Calculated properties

Cu2SiSe2S in Cmc21 / r2SCAN / theoretical electronic band gap E$_{g}$ in the nonpolar reference state 1.22 eV